At the r²SCAN level, Mo3TlN in Pm-3m shows a volume of the unit cell of 73.17 Å³, a number of formula units Z of 1 and a volume per atom of 14.63 Å³.
At the r2SCANh level, B19 MgCd shows a conventional cell volume of 83.68 Å³, a number of formula units Z of 2 and a volume per atom of 20.92 Å³.